Computed values

With r2SCAN, we obtain for Ta$_{12}$FeOsRu$_{2}$ (#8) a cell volume V (32 atoms) of 530.0 Å³.
Calculations on LiLa2RuO6 (C2/m) with PBEsol yield a unit cell volume (Z = 2) of 236.6 Å³.
Calculations on BSF (R3m) with r2SCAN+D3(BJ) yield a unit-cell volume (hexagonal axes, 9 atoms) of 121.6 Å³.
Calculations on La$_{2}$Ni (#140) with r2SCAN yield a unit-cell volume of 324.1 Å³ and a number of formula units Z of 4.
Calculations on CsPbI$_{3}$ (#63) with LAK yield a cell volume (20 atoms) of 963.2 Å³.
With r2SCAN, we obtain for Ni6CuAgAl4 (I4/mmm) a cell volume of 286.4 Å³ and a number of formula units Z of 2.
With r2SCAN-L, we obtain for Ga$_{3}$AlSb$_{4}$ (#38) a volume of the conventional unit cell of 463.9 Å³ and a number of formula units Z of 2.
Calculations on wurtzite CdTe with LDA yield a unit cell volume (Z = 2) of 132.7 Å³.